Computed values

## Hg5Ga2S8 (space group I-4m2, #119)
r2SCAN+rVV10 results
volume per atom: 23.8 Å³/atom

## SrZnOSe (space group R3m, #160)
rev-vdW-DF2 results
net spin moment: 0.00 μ_B/atom